Computed values

Crystal & Symmetry & Theory & Result \\
\hline
InIrRuHf & F$\bar{4}$3m & DFT-r2SCAN & energy above hull (E$_{hull}$) 0.0 meV/atom; cohesive energy 6.25 eV/atom; density of states at the Fermi level 0.08 per eV per atom; γ$_{bare}$ 0.80 mJ/(mol K²); mass density 14.63 g/cc; formation energy per atom including spin-orbit coupling -0.702 eV/atom \\
In$_2$FeY$_6$ & P$\bar{6}$2m & DFT-r2SCAN & energy above hull (E$_{hull}$) 36 meV/atom; cohesive energy 4.10 eV/atom; density of states at the Fermi level 0.64 per eV per atom; γ$_{bare}$ 13.59 mJ/(mol K²); mass density 5.38 g/cc \\
Ni$_2$ZnSe$_3$ & P$\bar{3}$m1 & DFT-r2SCAN & energy above hull (E$_{hull}$) 194 meV/atom; cohesive energy 3.38 eV/atom; density of states at the Fermi level 0.17 per eV per atom; γ$_{bare}$ 2.40 mJ/(mol K²); mass density 6.65 g/cc \\
AlGaPtSc & Amm2 & DFT-r2SCAN & energy above hull (E$_{hull}$) 28 meV/atom; cohesive energy 5.04 eV/atom; density of states at the Fermi level 0.35 per eV per atom; γ$_{bare}$ 3.28 mJ/(mol K²); mass density 8.20 g/cc; formation energy per atom including spin-orbit coupling -0.997 eV/atom \\
Cs3Pa2S7 & Cmmm & r2SCAN+rVV10 & energy above hull (E$_{hull}$) 56 meV/atom; cohesive energy 4.81 eV/atom; density of states at the Fermi level 0.45 per eV per atom; γ$_{bare}$ 12.6 mJ/(mol K²); mass density 4.88 g/cc; formation energy per atom including spin-orbit coupling -1.685 eV/atom \\
Y$_4$SiSe$_3$ & I4/mmm & DFT-r2SCAN & energy above hull (E$_{hull}$) 0.0 meV/atom; cohesive energy 5.43 eV/atom; density of states at the Fermi level 0.34 per eV per atom; γ$_{bare}$ 6.32 mJ/(mol K²); mass density 5.30 g/cc \\
Ag$_3$Pt & P4/mmm & DFT-r2SCAN & energy above hull (E$_{hull}$) 34 meV/atom; cohesive energy 3.58 eV/atom; density of states at the Fermi level 0.33 per eV per atom; γ$_{bare}$ 3.12 mJ/(mol K²); mass density 12.95 g/cc; formation energy per atom including spin-orbit coupling 0.003 eV/atom \\
Pt$_2$IrRhLa$_6$ & R3 & DFT-r2SCAN & energy above hull (E$_{hull}$) 46 meV/atom; cohesive energy 5.61 eV/atom; density of states at the Fermi level 0.73 per eV per atom; γ$_{bare}$ 17.3 mJ/(mol K²); mass density 8.12 g/cc; formation energy per atom including spin-orbit coupling -0.829 eV/atom \\
ScPtAs & P-62m & DFT-r2SCAN & energy above hull (E$_{hull}$) 89 meV/atom; cohesive energy 5.37 eV/atom; density of states at the Fermi level 0.10 per eV per atom; γ$_{bare}$ 0.69 mJ/(mol K²); mass density 10.11 g/cc; formation energy per atom including spin-orbit coupling -1.157 eV/atom \\
CsCl$_2$N$_2$O$_6$ & P$\bar{1}$ & DFT-r2SCAN & energy above hull (E$_{hull}$) 51 meV/atom; cohesive energy 3.23 eV/atom; density of states at the Fermi level 0.50 per eV per atom; γ$_{bare}$ 12.9 mJ/(mol K²); mass density 2.56 g/cc \\
IrRh$_2$FeO$_8$ & Cmmm & r2SCAN+U & energy above hull (E$_{hull}$) 23 meV/atom; density of states at the Fermi level 0.41 per eV per atom; γ$_{bare}$ 11.5 mJ/(mol K²); mass density 7.70 g/cc; formation energy per atom including spin-orbit coupling -1.152 eV/atom \\
FePt4Ag & P4/mmm & DFT-r2SCAN & energy above hull (E$_{hull}$) 76 meV/atom; cohesive energy 5.19 eV/atom; density of states at the Fermi level 0.59 per eV per atom; γ$_{bare}$ 8.34 mJ/(mol K²); mass density 17.28 g/cc; formation energy per atom including spin-orbit coupling -0.134 eV/atom \\
WTa & P2$_1$/m & DFT-r2SCAN & energy above hull (E$_{hull}$) 40 meV/atom; cohesive energy 8.03 eV/atom; density of states at the Fermi level 0.77 per eV per atom; γ$_{bare}$ 3.62 mJ/(mol K²); mass density 18.03 g/cc; formation energy per atom including spin-orbit coupling -0.064 eV/atom \\
MAX-phase Hf$_2$GeC & - & DFT-r2SCAN & energy above hull (E$_{hull}$) 24 meV/atom; cohesive energy 6.94 eV/atom; density of states at the Fermi level 0.35 per eV per atom; γ$_{bare}$ 3.32 mJ/(mol K²); mass density 11.59 g/cc; formation energy per atom including spin-orbit coupling -0.888 eV/atom \\
RhPt2Zn6 & C2/m & DFT-r2SCAN & energy above hull (E$_{hull}$) 49 meV/atom; cohesive energy 3.29 eV/atom; density of states at the Fermi level 0.23 per eV per atom; γ$_{bare}$ 4.86 mJ/(mol K²); mass density 11.7 g/cc; formation energy per atom including spin-orbit coupling -0.425 eV/atom \\
Hf$_2$MnCaN$_4$ & Cmcm & DFT-r2SCAN & energy above hull (E$_{hull}$) 87 meV/atom; cohesive energy 6.15 eV/atom; density of states at the Fermi level 0.05 per eV per atom; γ$_{bare}$ 0.88 mJ/(mol K²); mass density 8.38 g/cc; formation energy per atom including spin-orbit coupling -1.494 eV/atom \\